HSE predicts that Hf4VCrN4 in Cm has a unit cell volume (20 atoms) of 244.6 Å³.
rVV10 predicts that BiSb3S4TeSe in Cm has a unit cell volume (20 atoms) of 555.0 Å³.
DFT-LDA gives BaAl2SiSe6 in P1 a unit cell volume (Z = 1) of 249.1 Å³.
DFT-LDA gives Ca3LaFe4C4 in I4mm a unit cell volume (Z = 2) of 373.0 Å³.
r²SCAN predicts that RbTaMoO6 in Cc has a unit cell volume (36 atoms) of 570.6 Å³.
SevenNet-l3i5+D3(BJ) (machine-learned potential) predicts that Ba2LuBiO6 in Fm-3m has a unit cell volume of 627.9 Å³, a number of formula units Z of 4 and a volume per atom of 15.70 Å³.
CHGNet 0.3.0 (machine-learned potential) predicts that CoSn2 in I4/mcm has a unit cell volume of 226.3 Å³ and a number of formula units Z of 4.
DFT-LDA predicts that m-ZrO2 has a unit cell volume (12 atoms) of 135.8 Å³.
LDA+U gives Cu2O in Pn-3m a unit cell volume of 74.97 Å³ and a number of formula units Z of 2.
r2SCAN+rVV10 predicts that Ga2TeSe2 in Cc has a unit cell volume (20 atoms) of 529.6 Å³.
DFT-LDA predicts that Ag5NiSn2 in Pmm2 has a unit cell volume of 133.0 Å³ and a number of formula units Z of 1.
GGA-PBE gives Pb2TeS in P-4m2 a unit cell volume of 169.2 Å³ and a number of formula units Z of 1.
r²SCAN gives GdHTe in P-6m2 a unit cell volume (3 atoms) of 60.39 Å³ and a volume per atom of 20.13 Å³.
r²SCAN predicts that Cs2MnO3 in C2/m has a unit cell volume (24 atoms) of 662.6 Å³.
HSE06+D3(BJ) predicts that As2S3 in Pmn21 has a unit cell volume of 245.0 Å³, a number of formula units Z of 2 and a volume per atom of 24.50 Å³.
GGA-PBEsol predicts that Zn5SSe2Te2 in Cm has a unit cell volume of 475.1 Å³ and a number of formula units Z of 2.